First-principles data

compound; symmetry; method; result
LaCu4P2; R-3m; r2SCAN; unit cell volume (hexagonal axes, Z = 3) 320.9 Å³
Mg4In4Ge; Cm; r2SCAN; "cell volume V (Z = 2) 409.9 Å³; volume per atom 22.77 Å³"
rubidium tetrachloromanganate(II); I4/mmm; r²SCAN+rVV10; "cell volume V 401.7 Å³; number of formula units Z 2"
La2PdZnO6; R-3; r2SCAN; unit-cell volume (hexagonal axes, 30 atoms) 371.5 Å³
silicon; Cmmm; r2SCAN; "unit-cell volume 29.87 Å³; number of atoms in the cell 2"
AgCd; Pm-3m; MACE-MPA-0 (machine-learned potential); "unit cell volume 38.77 Å³; number of formula units Z 1"
ScLiSe2; P-3m1; vdW-DF3-opt2; "cell volume 80.87 Å³; number of formula units Z 1"
ThCr2Si2-type TlCo2S2; I4/mmm; r2SCAN; "conventional cell volume 188.3 Å³; number of atoms in the cell 10"
LaOsSi3; I4mm; HSE06; "unit cell volume (10 atoms) 181.4 Å³; volume per atom 18.14 Å³"
CoPt3Ni3; Cm; r2SCAN; "unit-cell volume 182.2 Å³; number of formula units Z 2; volume per atom 13.01 Å³"
RbCuZnS2; Cmme; PET-OMAD-S (machine-learned potential); "volume of the conventional unit cell 448.3 Å³; number of atoms in the cell 20"
HgZn7S8; P3m1; PBEsol; "conventional cell volume 318.3 Å³; number of formula units Z 1"
scandium pyrogermanate; Fd-3m; r²SCAN+rVV10; "cell volume V 880.9 Å³; number of formula units Z 8"
Nb3Ge5As; C2; optPBE-vdW; "conventional cell volume 301.7 Å³; number of formula units Z 2"
lead(II) iodide; C2; PBE; "cell volume V 1764 Å³; number of formula units Z 12"
ReCoB; Pnma; r2SCAN; unit cell volume (12 atoms) 117.4 Å³